DFT results

DFT-r2SCAN predicts that Ag6Zn5In (Cmmm) has a stiffness matrix element C44 of 54.7 GPa, a stiffness matrix element C55 of 58.2 GPa and a stiffness matrix element C66 of 22.9 GPa.
DFT-r2SCAN gives Ba2Cu4Sb3As (P-4m2) a stiffness matrix element C11 of 98.7 GPa, a stiffness matrix element C12 of 50.6 GPa, a stiffness matrix element C13 of 47.2 GPa, a stiffness matrix element C33 of 103 GPa, a stiffness matrix element C44 of 35.2 GPa and a stiffness matrix element C66 of 31.4 GPa.